DFT results

## BaCo<sub>2</sub>Ga<sub>3</sub>Al<sub>6</sub> in P6/mmm
r2SCAN results
field gradient Vzz (Al): 1.24 ×10²¹ V/m²
field gradient's asymmetry (Al): 0.52
quadrupole coupling size (Al): 4.40 MHz
highest NQR line (Al): 1.26 MHz

## U<sub>4</sub>Tc<sub>7</sub>Si<sub>6</sub> in Im-3m
r2SCAN results
shear modulus: 102 GPa
Young's modulus: 258 GPa

## Sc<sub>3</sub>Ru<sub>2</sub>Ge<sub>3</sub> in Cmcm
r2SCAN results
electrons per atom (filled shells, Sc 3d): 1.8
band centre from the Fermi level (filled shells, Sc 3d): -1.87 eV
electrons per atom (filled shells, Ru 4d): 7.5
band centre from the Fermi level (filled shells, Ru 4d): -2.36 eV
electrons per atom (filled shells, Ge 4s): 1.4
band centre from the Fermi level (filled shells, Ge 4s): -9.11 eV

## Ir<sub>5</sub>In<sub>6</sub> in Immm
r2SCAN results
interband ε2 (3 eV): 11
interband ε2 (5 eV): 7.8

## Ba<sub>4</sub>CoNbO<sub>8</sub> in Cmmm, temperature: 300 K
r2SCAN+U results
lattice thermal conductivity: 4.2 W/(m K)
isotopically pure lattice thermal conductivity: 4.2 W/(m K)
lattice thermal conductivity in 100 nm grains: 2.8 W/(m K)
lattice thermal diffusivity: 1.9 mm²/s
isochoric heat capacity: 2.22 MJ/(m³ K)
heat capacity weighted anharmonic linewidth percent of frequency: 2.8

## AsS2 in P21
r2SCAN+rVV10 results
elastic constant (C44): 11.8 GPa
elastic constant (C55): 17.8 GPa
elastic constant (C66): 7.1 GPa
elastic constant (C15): -4.0 GPa
elastic constant (C25): -1.1 GPa
elastic constant (C35): 7.2 GPa

## CuSiAsS in R3m
PBEsol results
median energy of the optical transitions: 3.761 eV

## PdI₂Br in Pmmn
r2SCAN+rVV10 results
electrons per atom (filled shells, Pd 4d): 8.9
band centre from the Fermi level (filled shells, Pd 4d): -3.46 eV
electrons per atom (filled shells, I 5p): 5.1
band centre from the Fermi level (filled shells, I 5p): -2.65 eV
electrons per atom (filled shells, Br 4p): 5.2
band centre from the Fermi level (filled shells, Br 4p): -3.22 eV

## amorphous Zn-Ga-Al-O (cation ratio Zn:Ga:Al = 54:29:17)
r2SCAN with HSE06's shift results
remark: a learned potential made the glass
refractive index at 633 nm: 1.898

## Sr<sub>3</sub>SnSe<sub>4</sub> in Pmm2, p-type carriers
r2SCAN+SOC results
remark: The undoped crystal's own electrons and holes change the coefficient by 10 μV/K or more up to 10¹⁸ per cm³ at 900 K, and the second set's often at heavier doping and lower temperature too. Those values hang on the gap, and on giving electrons and holes the same relaxation time. r2SCAN usually makes a gap too narrow. HSE06 gives these bands a gap of 0.98 eV
Seebeck coefficient at 300 K (doping 1e+18 per cm³): 407 μV/K
Seebeck coefficient at 300 K (doping 1e+19 per cm³): 212 μV/K
Seebeck coefficient at 300 K (doping 1e+20 per cm³): 67 μV/K

## Ba<sub>5</sub>ZrN<sub>4</sub>F<sub>2</sub> in Amm2, p-type carriers
r2SCAN+SOC results
remark: The undoped crystal's own electrons and holes change the coefficient by 10 μV/K or more up to 10¹⁸ per cm³ at 900 K, and the second set's often at heavier doping and lower temperature too. Those values hang on the gap, and on giving electrons and holes the same relaxation time. r2SCAN usually makes a gap too narrow. HSE06 gives these bands a gap of 1.81 eV
Seebeck coefficient at 600 K (doping 1e+18 per cm³): 690 μV/K
Seebeck coefficient at 600 K (doping 1e+19 per cm³): 491 μV/K
Seebeck coefficient at 600 K (doping 1e+20 per cm³): 297 μV/K
Seebeck coefficient at 600 K (doping 1e+21 per cm³): 127 μV/K

## Cu2ScO4 in I41/a
GW (G0W0 from r2SCAN) results
quasiparticle weight at valence top: 0.66
quasiparticle weight at conduction bottom: 0.66

## Sn<sub>14</sub>Te<sub>13</sub>S in R3
HSEsol results
density: 6.42 g/cm³
energy above competing phases: 15 meV/atom

## Hf<sub>3</sub>Ni<sub>2</sub>CuAl<sub>3</sub> in P-62m
r2SCAN results
states at Fermi level with spin-orbit coupling: 0.37 per eV per atom
cohesive energy with spin-orbit coupling: 5.23 eV/atom

## amorphous Al-Y-Hf-O (cation ratio Al:Y:Hf = 50:39:11)
r2SCAN+rVV10 results
remark: a learned potential made the glass
density: 4.838 g/cm³
Young's modulus: 134.062 GPa
mean coordination of the cations: 5.476
mean bond length: 2.082 Å
formation energy: -3.551 eV/atom

## ScAg<sub>3</sub> in I4/mmm, wavelength: 633, thickness: 10
r2SCAN, from the optical spectrum results
plasma energy of the free electrons: 4.63 eV